DFT results

Q: What does r2SCAN meta-GGA give for Nb1 O7 Y3 [P-1]?
A: The mean electron effective mass is 2.10 electron masses.

Q: What does DFT (PBEsol) give for MgCu2SiS4 [Pmn21]?
A: The mean electron effective mass is 0.23 electron masses.

Q: What does r2SCAN meta-GGA give for Al2 Mg1 O4 [R3m]?
A: The mean electron effective mass is 0.40 electron masses.

Task: estimate the r2SCAN meta-GGA result for Cd5 Hg1 S4 Se2 [P3m1].
Answer: mean electron effective mass 0.11 electron masses

Task: estimate the r²SCAN+rVV10 result for Al1 Au1 Se2 [I-42m].
Answer: mean electron effective mass 0.48 electron masses

Q: What does r2SCAN meta-GGA give for Ca1 Cd2 Cs2 S4 [C2/m]?
A: The mean electron effective mass is 0.31 electron masses.

Task: estimate the r²SCAN+U result for Ba2 Nd1 O6 W1 [C2/m].
Answer: mean electron effective mass 0.82 electron masses

Q: What does r²SCAN+U+rVV10 give for Br7 Tl4 V1 [C2/m]?
A: The mean electron effective mass is 26.00 electron masses.

Q: What does r2SCAN meta-GGA give for Ba1 O6 Rh1 Ta1 [P312]?
A: The mean electron effective mass is 9.90 electron masses.

Q: What does r²SCAN+rVV10 give for Ba1 S4 Sb2 [Cmcm]?
A: The mean electron effective mass is 0.31 electron masses.

Q: What does r²SCAN+rVV10 give for Ge1 Mg3 S4 [I-42m]?
A: The mean electron effective mass is 0.52 electron masses.

Q: What does r²SCAN+U give for Co1 Ir1 O6 Sr2 [P-1]?
A: The mean electron effective mass is 3.20 electron masses.

Q: What does DFT (PBEsol) give for Na2AlGaS4 [C2]?
A: The mean electron effective mass is 0.35 electron masses.

Task: estimate the r²SCAN+rVV10 result for K4 Sc1 Se8 Tm3 [R-3m].
Answer: mean electron effective mass 0.74 electron masses

Q: What does DFT (PBEsol) give for Ca1 O6 Pb1 Ti2 [Amm2]?
A: The mean electron effective mass is 0.76 electron masses.

Task: estimate the HSE06 hybrid DFT result for Cd1 Li2 S1 Te1 [P3m1] (+4.5% biaxial strain in the (0001) plane, other dimensions held).
Answer: mean electron effective mass 0.17 electron masses